Simulation summary

crystal; symmetry; case; theory; remark; result
HfPtNiGa; P-6m2; -; HSE; -; wavenumber of the lowest-lying optical phonon at the Brillouin zone centre (negative if imaginary) 78.69 cm^-1
Ba₂InGa; Amm2; -; r²SCAN; -; "Ga–Ga nearest-neighbor distance 2.58 angstrom; shortest In–Ga distance 2.72 angstrom; shortest Ba–Ga distance 3.43 angstrom; shortest Ba–In distance 3.60 angstrom"
ZB GaAs; -; substitutional Cu on the Ga site neighboring antisite Ga on the As sublattice; HSE; Cu_Ga–Ga_As can rearrange into a lower defect; "metastable (0/1+) charge transition level above the VBM 0.20 eV; metastable donor ionization energy (0/1+) 1.15 eV"
CeCo₂P₂; I4/mmm; -; r²SCAN; -; "shortest Co–P distance 2.25 angstrom; shortest Ce–P distance 3.02 angstrom"
CuIn₅Te₈; P4̄; -; r2SCAN+rVV10; -; enthalpy of formation -0.40 eV per atom
Ti4CrBi2; I4/mcm; -; r²SCAN; metallic, and in good metals electrons carry most of the heat; "Pugh ratio (K/G) 1.47; speed of sound (longitudinal) 4.20 km s⁻¹; v_t 2.51 km s⁻¹; average sound velocity 2.77 km s⁻¹; Debye temperature θ_D 303 K; minimum lattice thermal conductivity 0.69 W m⁻¹ K⁻¹"
Y5AgIn4; P4/mmm; -; r²SCAN; -; cell volume per atom 25.9 Å³ per atom
Fe₂OF₃; Amm2; -; r2SCAN+U shifted to the HSE06 gap; -; "refractive index along the a axis at 589 nm 2.02; refractive index n along [010] at λ = 589 nm 1.75; refractive index n_c at 589 nm 1.88"